Computed values

OSeSnSr in #62 | r²SCAN+rVV10 | hydrostatic bulk modulus: 19.7 GPa
WSe$_2$(0001) [P6$_3$/mmc] on top of Li$_2$O(111) [Fm$\bar{3}$m] | r²SCAN+rVV10 with HSE06 band edges | valence offset (film less substrate): 0.502 eV | conduction offset (film less substrate): -4.75 eV
Al$_2$Fe in #227 | r²SCAN | interband ε2 (3 eV): 20 | interband ε2 (5 eV): 13
PtTe$_6$V$_2$ in #12 | r²SCAN+rVV10 | states at the Fermi level: 0.25 per eV per atom
Ca$_3$RhSn$_3$ in #12 | r²SCAN | plasma frequency: 2.94 eV | rms Fermi velocity: 4.48 ×10⁵ m/s | resistivity times mean free path: 28.7 ×10⁻¹⁶ Ω m² | lowest plasma frequency: 1.61 eV | highest plasma frequency: 4.41 eV | resistivity times mean free path along best axis: 12.9 ×10⁻¹⁶ Ω m²
LuRbSe$_3$Zn in #63 | r²SCAN+rVV10 | hole mass (along a): 0.24 m_e | hole mass (along c): 1.8 m_e | hole mass (along b): 3.4 m_e
NaCa2AlSe4 in I-42m | PBEsol | lowest optical phonon at the zone centre (negative if imaginary): 58.85 cm⁻¹
Au$_2$F$_6$Pd in #2, CB electrons | r²SCAN with spin–orbit coupling (remark: The undoped crystal's own electrons and holes change the coefficient by 10 μV/K or more up to 10¹⁹ per cm³ at 600 K and up to 10²⁰ at 900 K, and the second set's often at heavier doping and lower temperature too. Those values hang on the gap, and on giving electrons and holes the same relaxation time. r2SCAN usually makes a gap too narrow. HSE06 gives these bands a gap of 1.90 eV) | highest power factor over relaxation time (300 K): 17 ×10¹⁰ W/(m K² s) | highest power factor over relaxation time (600 K): 34 ×10¹⁰ W/(m K² s) | highest power factor over relaxation time (900 K): 42 ×10¹⁰ W/(m K² s)
NiScS2 in P3m1 | r²SCAN | quadrupole coupling size (Sc): 1.42 MHz | highest NQR line (Sc): 0.304 MHz
Zr$_5$Te$_6$(10$\bar{1}$0) [P$\bar{3}$m1] on top of YSF(0001) [P6$_3$/mmc] | r²SCAN+rVV10 (remark: this method failed a lab check: work of separation) | work of separation: 0.971 J/m²
NiSe$_2$Te$_2$ in #12 | r²SCAN+rVV10 | formation energy: -0.10 eV per atom
amorphous Si36Al28Sr20B16 oxide | r²SCAN with HSE06's shift (remark: a learned potential made the glass) | theoretical Tauc gap: 6.445 eV | refractive index at 633 nm: 1.569
Sn in #87 | r²SCAN | theoretical band gap: 0.00 eV; vs experimental value: Sn (α): band gap 0.0 eV (0 K, direct)
B$_2$GeLa$_2$O$_8$ in #60 | r²SCAN | formation energy: -2.99 eV per atom
Sr2RhZrO6 in P-1 | r²SCAN | mean Bader charge (Sr): 1.63 e | mean Bader charge (Rh): 1.66 e | mean Bader charge (Zr): 2.59 e | mean Bader charge (O): -1.25 e
CsRbKBi in F-43m | TASK | theoretical smallest direct gap: 2.385 eV